Computed values

Calculations on Mg$_6$Al$_2$B$_6$O$_5$ in No. 166 with PBE yield a cell volume V (hexagonal axes, Z = 3) of 539.8 Å³.